Simulation summary

GeO2 (germanium dioxide) (Pna21, orthorhombic) / PBEsol / unit-cell volume (Z = 4) 186.8 Å³
YCuP2 (I-4m2, tetragonal) / LDA / unit-cell volume 133.4 Å³ / number of formula units Z 2
HfZrSiGeO8 (I-4m2, tetragonal) / MACE-MPA-0+D3(BJ) (machine-learned potential) / unit-cell volume 274.8 Å³ / number of formula units Z 2 / volume per atom 11.45 Å³
Zn3MoN4 (Pm, monoclinic) / PBEsol / unit-cell volume 98.05 Å³ / number of formula units Z 1
LaBi2Sb (C2/m) / SevenNet-l3i5 (machine-learned potential) / unit-cell volume 247.4 Å³ / number of atoms in the cell 8
Nb3W (P4/mmm) / r2SCAN / unit-cell volume 69.35 Å³ / number of formula units Z 1
TaWAl6 (P-6m2, hexagonal) / EAM (force field) / unit-cell volume (8 atoms) 134.9 Å³
ScSbS (P4/nmm) / r2SCAN / unit-cell volume 130.9 Å³ / number of atoms in the cell 6
In2Ga3AlAs6 (C222, orthorhombic) / r2SCAN / unit-cell volume (24 atoms) 590.0 Å³
BaAl2SnO6 (I-42m, tetragonal) / rigid-ion Morse (force field) / unit-cell volume (20 atoms) 218.8 Å³
Ca(N3)2 (calcium azide) (P-1, triclinic) / r2SCAN / unit-cell volume (7 atoms) 125.9 Å³
Sc5In3N8 (Cmm2, orthorhombic) / PBEsol / unit-cell volume (32 atoms) 375.2 Å³ / volume per atom 11.72 Å³
Cu2HgGeSeS3 (Cm, monoclinic) / r2SCAN / unit-cell volume 330.9 Å³ / number of atoms in the cell 16
C9H10NO12Pr (P-1) / r2SCAN+rVV10 / unit-cell volume 617.1 Å³ / number of atoms in the cell 66
cubic boron arsenide / PBE / unit-cell volume 111.2 Å³ / number of formula units Z 4 / volume per atom 13.90 Å³
SnP2O7 (P63/m) / r2SCAN+rVV10 / unit-cell volume 270.8 Å³ / number of atoms in the cell 20
Mo4O3(PO4)2 (P-1, triclinic) / r2SCAN+U / unit-cell volume (17 atoms) 202.0 Å³
CaIrPd (Imma) / PET-OMAD-S (machine-learned potential) / unit-cell volume 214.0 Å³ / number of formula units Z 4 / volume per atom 17.83 Å³
GaNbWS5 (P1, triclinic) / r2SCAN+rVV10 / unit-cell volume 1561 Å³ / number of formula units Z 10
Zr2TaIr (P42/mmc, tetragonal) / HSE06 / unit-cell volume (Z = 2) 148.3 Å³
Ag3ReCl7 (Cm) / r2SCAN+rVV10 / unit-cell volume (22 atoms) 526.5 Å³ / volume per atom 23.93 Å³
Y2HfC3 (I4/mmm) / r2SCAN / unit-cell volume (12 atoms) 179.3 Å³
trippkeite (copper(II) metaarsenite) / r2SCAN / unit-cell volume 418.0 Å³ / number of atoms in the cell 28
HfScN2 (P4/mmm, tetragonal) / PBE / unit-cell volume (4 atoms) 46.22 Å³